Calculated properties

Calculations on Sc2AlN3 in Immm (+3.6% uniaxial strain along [010]) with r2SCAN meta-GGA yield a computed band gap of 1.0 eV.
With HSE06 hybrid DFT, we obtain for Gd3Pb7 in Cmmm (on the lattice of Gd3Sn7) a density of states within about 0.2 eV of the Fermi level of 0.352 states/eV per atom, a spin polarisation near the Fermi level of -2.09 % and a largest spin moment on one atom of 7.153 μB.
With r2SCAN meta-GGA, we obtain for BiGa$_2$S$_4$ in No. 126 an energy above hull of 0.0 meV/atom, a cohesive energy of 3.54 eV/atom, a density of 4.53 g/cm³ and a formation energy with spin-orbit coupling of -0.685 eV/atom.
With rMS-RPBEl, we obtain for VPtGe in P21/m (+4.5% biaxial strain in the (100) plane) a density of states within about 0.2 eV of the Fermi level of 0.599 states/eV per atom.
Calculations on Al on Mg's site in Mg2Pt3O8 in C2/m with r²SCAN with HSE06 band edges yield a transition level above valence band (+1/0) of 1.90 eV, a transition level below conduction band (+1/0) of 1.14 eV, a transition level above valence band (0/-1) of 2.34 eV and a transition level below conduction band (0/-1) of 0.70 eV.
With r2SCAN meta-GGA, we obtain for Sc$_2$ZrGa$_4$ in No. 139 a plasma frequency of 4.40 eV, a rms Fermi velocity of 4.67 ×10⁵ m/s, a resistivity times mean free path of 12.8 ×10⁻¹⁶ Ω m², a lowest plasma frequency of 4.20 eV, a highest plasma frequency of 4.79 eV and a resistivity times mean free path along best axis of 12.1 ×10⁻¹⁶ Ω m².
Calculations on a VN(100) [Fm$\bar{3}$m]/CrB(010) [Cmcm] junction with r²SCAN+rVV10 yield a work of separation of 5.60 J/m², a shortest distance across of 1.90 Å and a contact potential of -0.474 eV.
With r²SCAN+rVV10 with HSE06 band edges, we obtain for Sm on Sn's site in SnS2 in R-3m (site 6c at 0 0 0.44, in the growth that favours it most) (remark: further charges may be stable) a formation energy with Fermi level at valence band top (charge 0) of 2.40 eV and a formation energy with Fermi level at valence band top (charge -1) of 3.08 eV.